α-B [R-3m], H interstitial (Hᵢ); r2SCAN, against HSE06's band edges; depth of the defect's deepest level from the nearer band edge: 0.78 eV; donor level below the CBM: 0.78 eV; interstitial hydrogen acceptor energy E_A − E_V: 1.32 eV
Pr2O2Te [I4/mmm], Ca on Pr's site; a hydrogen-like model (on r2SCAN's band mass) (remark: 4f levels left out); depth of the defect's deepest level from the nearer band edge: 0.01 eV; dopant acceptor ionisation energy (E_a − E_v): 0.01 eV